| compound | space group | functional | result |
|---|---|---|---|
| CsFeO₂ | Fd3̄m, cubic | r2SCAN+U | energy of antiparallel relative to parallel spins with identical cell and atomic positions -415.1 meV per magnetic atom; change in ferromagnetic stabilization energy per 1% increase in volume 11.93 meV per magnetic atom; (V_↑↑ − V_↑↓)/V_↑↓ 2.72 %; moment magnitude with parallel spin alignment relative to that with antiparallel alignment 1.04 |
| SrCrRhO4 | P21/m | r2SCAN+U | energy of antiparallel relative to parallel spins with identical cell and atomic positions -16.9 meV per magnetic atom; change in ferromagnetic stabilization energy per 1% increase in volume 1.75 meV per magnetic atom; (V_↑↑ − V_↑↓)/V_↑↓ 0.23 %; moment magnitude with parallel spin alignment relative to that with antiparallel alignment 1.01; −Δ(EFM − E_AFM)/(EFM − E_AFM) for a 1% volume increase 10.3 %; stabilisation energy of antiparallel over parallel spin order on the same fixed structure 17 meV per magnetic atom |
| VO | P63/mmc | r2SCAN+U | energy of antiparallel relative to parallel spins with identical cell and atomic positions -592.9 meV per magnetic atom; change in ferromagnetic stabilization energy per 1% increase in volume 18.46 meV per magnetic atom; moment magnitude with parallel spin alignment relative to that with antiparallel alignment 1.09 |
| O₄V₃ | I4₁md, tetragonal | r2SCAN+U | energy of antiparallel relative to parallel spins with identical cell and atomic positions -73.5 meV per magnetic atom; change in ferromagnetic stabilization energy per 1% increase in volume 3.48 meV per magnetic atom; (V_↑↑ − V_↑↓)/V_↑↓ 1.09 %; moment magnitude with parallel spin alignment relative to that with antiparallel alignment 1.05 |